First-principles data

Formula; Space group; Case; Functional; Remark; Result
trigonal Sb2Ga2P3As; P3m1; -; r2SCAN; -; "mass per unit volume 4.308 g/cm³; mean nearest-neighbour distance 2.475 Å; unit-cell edge length a 3.846 Å; c 16.57 Å; average Sb-site bond length (4 nearest neighbors) 2.886 Å"
hexagonal CaCuAl intermetallic; P-6m2; -; r2SCAN; -; "shear modulus 19 GPa; elastic modulus 51 GPa"
trigonal SrAlZn2Si2 (strontium aluminum zinc silicide); P-3m1; -; PET-OMat-S (machine-learned potential); -; frequency of the lowest Γ-point optical mode (negative values denote imaginary frequencies) 60.60 cm⁻¹
cubic W2Rh intermetallic; Fd-3m; -; r2SCAN; -; atomic volume 16 Å3/atom
BaHfGe3O9; P-6c2; interstitial H; the study of a defect (r2SCAN, against HSE06's band edges); -; defect formation energy at mid-gap under the most favorable growth conditions 0.37 eV
trigonal GaAl3As2Bi2; P3m1; -; r2SCAN; -; frequency of the lowest Γ-point optical mode (negative values denote imaginary frequencies) 32.39 cm⁻¹
tetragonal V3W intermetallic; P4/mmm; -; r2SCAN; -; "CIE 1976 lightness 79; CIELAB a* (+ red, − green) -1; CIELAB yellow-blue coordinate b* 2; colour coordinate C* (CIELAB) 2"
monoclinic GaSb3Se3Te3; Pm; -; HSE06; doubtful: so small a gap may close between the k-points; computed bandgap 0.1 eV
sapphire (aluminum(III) oxide); -; point defect As_O; r2SCAN with HSE06 band edges; further charges may be stable; "(+/0) thermodynamic transition level above the valence band edge 3.78 eV; donor ionization energy (+/0) 4.31 eV; acceptor ionization energy (0/-) 4.84 eV; (0/-) thermodynamic transition level below the conduction band edge 3.26 eV"
rhombohedral Sn7TeBr12; R-3; -; r2SCAN+rVV10; -; atomic volume 37 Å3/atom
BaZn2GeSi; I4mm; -; r2SCAN; -; "orbital-resolved DOS at E_F for Ba 5d (eV⁻¹ per Ba atom) 0.14; orbital-resolved DOS at E_F for Zn 3d (eV⁻¹ per Zn atom) 0.007; orbital-resolved DOS at E_F for Ge 4s (eV⁻¹ per Ge atom) 0.013; orbital-resolved DOS at E_F for Ge 4p (eV⁻¹ per Ge atom) 0.21; orbital-resolved DOS at E_F for Si 3p (eV⁻¹ per Si atom) 0.20"
monoclinic Ir4Si3As2Te3; C2; -; r2SCAN+rVV10; -; E_form -0.5 eV atom⁻¹
wurtzite-derived Mg2SbN3; -; -; r2SCAN; -; atomic volume 13 Å3/atom
monoclinic CaGeSiO5; C2/c; point defect Al_Si; r2SCAN with HSE06 band edges; further charges may be stable; luminescence band width at room temperature for capture of an electron by the defect with charge 0 0.77 eV
trigonal Li2BrCl; P3m1; -; r2SCAN shifted to the HSE06 gap; -; "direct-transition absorption onset at α = 1 × 10⁴ cm⁻¹ 6.39 eV; computed absorption threshold measured from the band-gap energy 0.04 eV; direct-transition absorption onset at α = 10 × 10⁴ cm⁻¹ 7.37 eV; direct-transition absorption coefficient α(589 nm) 0.00 per μm; ideal solar cell efficiency for a 0.5 μm thick absorber with direct absorption only 0.0 %"
rhombohedral Mg5Se4Te; R3m; -; rSCAN; -; computed minimum direct energy gap 2.077 eV